Simulation summary

Formula  Space group  Method  Remark  Result  experiment
CoF3  C2/c  r²SCAN+U and HSE06  -  high-frequency dielectric constant 2.94; ε_0 − ε_∞ 5.50; optical index n 1.71; birefringence Δn 0.067; sub-bandgap reflectance 0.069; high-frequency polarizability α_∞ 4.49 Å³ per formula unit  CoF3 (R-3c): refractive index 1.703 (at 589 nm, middle principal value)
trigonal PtLaSbO₆  P312  HSE06  -  high-frequency dielectric constant 4.21; optical index n 2.05; birefringence Δn 0.201; sub-bandgap reflectance 0.119; high-frequency polarizability α_∞ 15.5 Å³ per formula unit  -
BaNiF6  R-3m  HSE06  -  high-frequency dielectric constant 2.76; optical index n 1.66; birefringence Δn 0.060; sub-bandgap reflectance 0.062; high-frequency polarizability α_∞ 9.50 Å³ per formula unit  -
Ag2SnTeS2  Cmc21  HSE06  -  high-frequency dielectric constant 7.54; optical index n 2.75; birefringence Δn 0.176; sub-bandgap reflectance 0.217; high-frequency polarizability α_∞ 26.3 Å³ per formula unit  -
orthorhombic ZnMgS₂  Pmn2₁  HSE06  -  high-frequency dielectric constant 4.37; optical index n 2.09; birefringence Δn 0.032; sub-bandgap reflectance 0.124; high-frequency polarizability α_∞ 10.7 Å³ per formula unit  -
triclinic WNa₄O₅  P1̄  r2SCAN  -  high-frequency dielectric constant 3.18; ε_0 − ε_∞ 8.96; optical index n 1.78; birefringence Δn 0.089; sub-bandgap reflectance 0.079; high-frequency polarizability α_∞ 11.9 Å³ per formula unit  -
rhombohedral TiMgN₂  R3̄m  r2SCAN  has imaginary modes  high-frequency dielectric constant 9.98; optical index n 3.16; birefringence Δn 0.792; sub-bandgap reflectance 0.270; high-frequency polarizability α_∞ 6.99 Å³ per formula unit; wavenumber of the highest-lying longitudinal polar phonon 710 1/cm  -
NASICON-type NaHf₂As₃O₁₂  -  r2SCAN  -  high-frequency dielectric constant 2.93; ε_0 − ε_∞ 6.20; optical index n 1.71; birefringence Δn 0.021; sub-bandgap reflectance 0.069; high-frequency polarizability α_∞ 26.0 Å³ per formula unit  -
Au3NbTe4  P-43m  r²SCAN and r²SCAN+rVV10  -  high-frequency dielectric constant 10.2; ε_0 − ε_∞ 0.92; optical index n 3.19; birefringence Δn 0.000; sub-bandgap reflectance 0.274; high-frequency polarizability α_∞ 43.1 Å³ per formula unit  -
monoclinic VAlCa₂O₆  C2/m  r2SCAN  -  high-frequency dielectric constant 5.66; ε_0 − ε_∞ 37.6; optical index n 2.38; birefringence Δn 0.011; sub-bandgap reflectance 0.167; high-frequency polarizability α_∞ 14.9 Å³ per formula unit  -
In2SiS3  P-1  r²SCAN and r²SCAN+rVV10  -  high-frequency dielectric constant 8.49; ε_0 − ε_∞ 18.3; optical index n 2.91; birefringence Δn 0.526; sub-bandgap reflectance 0.239; high-frequency polarizability α_∞ 25.6 Å³ per formula unit  -
orthorhombic MgSrBaAsP  Cmc2₁  HSE06  -  high-frequency dielectric constant 7.33; optical index n 2.71; birefringence Δn 0.035; sub-bandgap reflectance 0.212; high-frequency polarizability α_∞ 23.7 Å³ per formula unit  -
ZrW2O8  P-3m1  r²SCAN and r²SCAN+rVV10  -  high-frequency dielectric constant 3.72; ε_0 − ε_∞ 6.57; optical index n 1.93; birefringence Δn 0.133; sub-bandgap reflectance 0.101; high-frequency polarizability α_∞ 18.9 Å³ per formula unit  -
PdSe6Br2  P-1  HSE06  -  high-frequency dielectric constant 6.86; optical index n 2.62; birefringence Δn 0.739; sub-bandgap reflectance 0.200; high-frequency polarizability α_∞ 37.9 Å³ per formula unit  -
triclinic GaBa₂HP₄O₁₄  P1̄  r2SCAN  has imaginary modes  high-frequency dielectric constant 2.79; optical index n 1.67; birefringence Δn 0.042; sub-bandgap reflectance 0.063; high-frequency polarizability α_∞ 24.8 Å³ per formula unit; wavenumber of the highest-lying longitudinal polar phonon 1456 1/cm  -
triclinic SrFe₂P₄O₁₄  P1̄  r²SCAN+U and HSE06  -  high-frequency dielectric constant 3.03; ε_0 − ε_∞ 7.50; optical index n 1.74; birefringence Δn 0.056; sub-bandgap reflectance 0.073; high-frequency polarizability α_∞ 24.8 Å³ per formula unit  -
orthorhombic MoWSe₄  Cmm2  HSE06  -  high-frequency dielectric constant 11.7; optical index n 3.42; birefringence Δn 1.413; sub-bandgap reflectance 0.299; high-frequency polarizability α_∞ 23.5 Å³ per formula unit  -
monoclinic Mg₃BaGeN₄  Cm  HSE06  -  high-frequency dielectric constant 5.29; optical index n 2.30; birefringence Δn 0.042; sub-bandgap reflectance 0.155; high-frequency polarizability α_∞ 17.3 Å³ per formula unit  -
high-temperature germanium(IV) sulfide  -  HSE06  -  high-frequency dielectric constant 4.42; optical index n 2.10; birefringence Δn 0.302; sub-bandgap reflectance 0.126; high-frequency polarizability α_∞ 9.86 Å³ per formula unit  GeS2 (amorphous): refractive index 2.2 (at 589 nm)
monazite-type CaSeO4  P21/c  HSE06  -  high-frequency dielectric constant 2.87; optical index n 1.69; birefringence Δn 0.048; sub-bandgap reflectance 0.067; high-frequency polarizability α_∞ 7.21 Å³ per formula unit  -
orthorhombic Ga₅As₃S₃  Pmm2  HSE06  -  high-frequency dielectric constant 7.48; optical index n 2.74; birefringence Δn 0.111; sub-bandgap reflectance 0.216; high-frequency polarizability α_∞ 41.0 Å³ per formula unit  -
orthorhombic Fe₃BO₆  Pnma  r²SCAN+U and HSE06  -  high-frequency dielectric constant 5.00; ε_0 − ε_∞ 11.1; optical index n 2.24; birefringence Δn 0.100; sub-bandgap reflectance 0.146; high-frequency polarizability α_∞ 13.1 Å³ per formula unit  -
triclinic AlBiBr₆  P1̄  HSE06  -  high-frequency dielectric constant 3.78; optical index n 1.94; birefringence Δn 0.141; sub-bandgap reflectance 0.103; high-frequency polarizability α_∞ 29.9 Å³ per formula unit  -
Bi3O5  P-1  r2SCAN  has imaginary modes  high-frequency dielectric constant 5.96; optical index n 2.44; birefringence Δn 0.264; sub-bandgap reflectance 0.175; high-frequency polarizability α_∞ 19.9 Å³ per formula unit; wavenumber of the highest-lying longitudinal polar phonon 594 1/cm  -
Cu3Nb2O8  P-1  HSE06  -  high-frequency dielectric constant 4.76; optical index n 2.18; birefringence Δn 0.250; sub-bandgap reflectance 0.138; high-frequency polarizability α_∞ 19.9 Å³ per formula unit  -
GaGeO3  P-31m  r2SCAN  -  high-frequency dielectric constant 3.73; frequency of the softest optical mode at the Brillouin-zone center 143 1/cm; maximum zone-center phonon frequency with LO-TO splitting 788 1/cm; mean infrared-active phonon frequency 305 1/cm  -
monoclinic In₂Na₂SiS₆  Cc  HSE06  -  high-frequency dielectric constant 4.06; optical index n 2.01; birefringence Δn 0.169; sub-bandgap reflectance 0.113; high-frequency polarizability α_∞ 33.5 Å³ per formula unit  -
wakefieldite (yttrium orthovanadate)  -  HSEsol  -  high-frequency dielectric constant 3.80  -
monoclinic TaTiO₄  P2₁/c  r²SCAN+U and HSE06  -  high-frequency dielectric constant 5.02; ε_0 − ε_∞ 59.0; optical index n 2.24; birefringence Δn 0.141; sub-bandgap reflectance 0.147; high-frequency polarizability α_∞ 9.38 Å³ per formula unit  -
triclinic Nb₂Sr₆O₁₁  P1  HSE06  -  high-frequency dielectric constant 3.58; optical index n 1.89; birefringence Δn 0.021; sub-bandgap reflectance 0.095; high-frequency polarizability α_∞ 32.3 Å³ per formula unit  -
KPrGeSe4  P21  HSE06  -  high-frequency dielectric constant 5.22; optical index n 2.28; birefringence Δn 0.316; sub-bandgap reflectance 0.153; high-frequency polarizability α_∞ 28.5 Å³ per formula unit  -
InAlP2  Pna21  HSEsol  -  high-frequency dielectric constant 8.14; frequency of the softest optical mode at the Brillouin-zone center 65 1/cm; maximum zone-center phonon frequency with LO-TO splitting 476 1/cm  -